Simulation summary

Compound & Space group & Case & Theory & Remark & Result \\
\hline
Al$_{2}$Pt$_{2}$MgY & P$\bar{3}$m1 & - & DFT (r2SCAN) & - & real part of the dielectric function at 633 nm -6.0; ε$_{2}$ at 633 nm 11 \\
VTiAc$_{2}$S$_{6}$ & P2$_{1}$/c & - & r²SCAN with spin–orbit coupling & - & Ti orbital moment for magnetization along the b axis 0.000 μ_B; V orbital moment for magnetization along the b axis -0.024 μ_B \\
ScTaO4 & P21/c & at 300 K & DFT (r2SCAN) & - & median mean free path Λ of thermal energy carriers 18 nm; median group velocity v$_{g}$ of the heat carriers 3.3 km/s; median phonon scattering time for heat-carrying modes 5.5 ps \\
Ba2CaAg2 & P4/mbm & - & DFT (r2SCAN) & - & interband contribution to ε$_{2}$ at 3 eV 5.9; interband contribution to ε$_{2}$ at 5 eV 2.8 \\
amorphous As36Ge5Se59 & - & - & DFT (r2SCAN) & a learned potential made the glass & static dielectric constant ε$_{0}$ 10.130 \\
ZnTi$_{2}$Zr$_{3}$ & P4/mmm & - & PET-OMAD-S (machine-learned potential) & - & lowest q = 0 optical phonon frequency ν$_{opt}$ (minus sign if imaginary) 81.06 cm-1 \\
Rh$_{2}$Sr$_{2}$As & C2/c & - & DFT (r2SCAN) & - & Fermi-level density of states 0.15 per eV per atom \\
Mn$_{6}$V$_{5}$Nb & Cmmm & - & DFT (r2SCAN) & - & closest V–Mn contact distance 2.57 Å; closest Nb–Mn contact distance 2.62 Å \\